Calculated properties

PBE run on spinel cadmium chromium sulfide (Fd-3m) finished: volume of the conventional unit cell (56 atoms) = 1096 Å³
PBEsol run on monoclinic tungsten trioxide (P2_1/c) finished: volume of the conventional unit cell (Z = 8) = 439.9 Å³
r2SCAN run on Pt8Ru (I4/mmm) finished: volume of the conventional unit cell = 274.7 Å³, number of formula units Z = 2, volume per atom = 15.26 Å³
PBEsol run on Co7Mo3Nb2W (R3m) finished: volume of the conventional unit cell (hexagonal axes) = 491.1 Å³, number of formula units Z = 3
r2SCAN+U+rVV10 run on Mn6Co15Ag7Ca4O42 (P3) finished: volume of the conventional unit cell (Z = 1) = 785.9 Å³, volume per atom = 10.62 Å³
SevenNet-l3i5 (machine-learned potential) run on Pt8Ag (P-31m) finished: volume of the conventional unit cell = 142.4 Å³, number of formula units Z = 1
MACE-MPA-0 (machine-learned potential) run on Si8GeC5Sn2 (Cm) finished: volume of the conventional unit cell = 505.4 Å³, number of atoms in the cell = 32
r2SCAN+rVV10 run on HgYTlS3 (Cmcm) finished: volume of the conventional unit cell = 624.0 Å³, number of formula units Z = 4
SCAN run on germanium disulfide (GeS2) (Pnnm) finished: volume of the conventional unit cell = 132.4 Å³, number of atoms in the cell = 6
PBE run on ScYBN3 (Pm) finished: volume of the conventional unit cell (12 atoms) = 156.7 Å³
PBEsol run on SnTiSr2O6 (P4/mmm) finished: volume of the conventional unit cell (10 atoms) = 129.2 Å³, volume per atom = 12.92 Å³
r2SCAN run on Y2Ag2TeSe3 (Cm) finished: volume of the conventional unit cell (16 atoms) = 413.9 Å³, volume per atom = 25.87 Å³
PBEsol run on PdCoNiMn (P4mm) finished: volume of the conventional unit cell (4 atoms) = 49.03 Å³, volume per atom = 12.26 Å³
r2SCAN run on Mg9Y (Cmmm) finished: volume of the conventional unit cell = 473.6 Å³, number of formula units Z = 2
rev-vdW-DF2 run on Zr2Mg (R-3m) finished: volume of the conventional unit cell (hexagonal axes) = 207.2 Å³, number of atoms in the cell = 9
PBEsol run on BiGaFe3Y (P-6m2) (remark: not the ground state) finished: volume of the conventional unit cell (6 atoms) = 101.9 Å³